## Ag2CdPbTe4 [I-42m, No. 121]
TM results
conventional cell volume: 542.0 Å³
number of formula units Z: 2

## Ca2FePt3Si4 [P-4m2, No. 115]
DFT-r2SCAN results
unit cell volume (Z = 1): 170.9 Å³

## CsIO3 [Pmn21, No. 31]
DFT-r2SCAN results
cell volume V: 206.0 Å³
number of formula units Z: 2
volume per atom: 20.60 Å³

## CdPbSe2 [P4/mmm, No. 123]
DFT-PBEsol results
conventional cell volume (4 atoms): 101.7 Å³

## Mn3Cr3Ge2 [R32, No. 155]
r2SCAN+rVV10 results
volume of the conventional unit cell (hexagonal axes): 272.7 Å³
number of atoms in the cell: 24
volume per atom: 11.36 Å³

## MgGa2TiO6 [R3, No. 146]
DFT-PBEsol results
unit-cell volume (hexagonal axes, 30 atoms): 298.5 Å³

## Y4HgTe3 [R-3m, No. 166]
r2SCAN+rVV10 results
unit cell volume (hexagonal axes, Z = 3): 688.6 Å³

## NaBiCrMoO8 [I-4]
DFT-r2SCAN results
conventional cell volume: 309.6 Å³
number of atoms in the cell: 24